| crystal | symmetry | functional | conventional cell volume [Å³] | number of formula units Z | volume per atom [Å³] |
|---|---|---|---|---|---|
| CaRhO3 | P21/m | DFT (r2SCAN) | 334.5 | 6 | 11.15 |